Simulation summary

Q: What does DFT-PBE give for NiAs-type PtPb?
A: The unit cell volume (Z = 2) is 92.92 Å³.

Q: What does DFT-PBEsol give for orthorhombic FePt<sub>2</sub> in Immm, No. 71?
A: The unit cell volume (Z = 2) is 84.27 Å³.

Task: estimate the DFT-PBEsol result for tetragonal LaNi<sub>2</sub>P<sub>2</sub> in I4/mmm, No. 139.
Answer: unit cell volume (Z = 2) 149.1 Å³ and volume per atom 14.91 Å³

Q: What does PET-MAD-S 1.6 (machine-learned potential) give for rhombohedral Al<sub>8</sub>P<sub>4</sub>Sb<sub>3</sub>As in R3m, No. 160?
A: The unit cell volume (hexagonal axes) is 1153 Å³ and the number of atoms in the cell is 48.